Calculated properties

When H2SeO4 (#81) is calculated with the Bethe-Salpeter equation for an X-ray absorption spectrum (on r2SCAN's bands), the Bethe–Salpeter O 1s photoabsorption cross section at the lowest-energy peak is 3.494 Mb.
When H2OF3 (#3) is calculated with the Bethe-Salpeter equation for an X-ray absorption spectrum (on r2SCAN's bands), the Bethe–Salpeter O 1s photoabsorption cross section at the lowest-energy peak is 7.974 Mb.